First-principles data

Calculations on Cu19 Fe2 Pd7 [P4mm, No. 99] with DFT (PBE) yield a volume of the unit cell (28 atoms) of 361.5 Å³.

With DFT (r2SCAN), we obtain for Fe1 O6 Ru1 Sr2 [C2/m, No. 12] a volume of the unit cell (Z = 4) of 493.2 Å³.

With DFT (r2SCAN), we obtain for Cu4 Ge2 Sc2 Si2 Y1 [Immm, No. 71] a volume of the unit cell (22 atoms) of 348.0 Å³.

With PET-OMat-S (machine-learned potential), we obtain for W3Mo2Si10 [C2/m] a volume of the unit cell of 409.0 Å³ and a number of atoms in the cell of 30.

Calculations on rutile TiO2 with DFT (PBE) yield a volume of the unit cell (6 atoms) of 64.00 Å³.

With SCAN, we obtain for Ga1 N2 Sc1 [P-4m2, No. 115] a volume of the unit cell of 51.71 Å³ and a number of formula units Z of 1.

With DFT (PBEsol), we obtain for Fe5 S4 [I4/m, No. 87] a volume of the unit cell of 217.2 Å³ and a number of formula units Z of 2.

With DFT-LDA, we obtain for Cl2 Mg1 [Fm-3m, No. 225] a volume of the unit cell (12 atoms) of 246.1 Å³.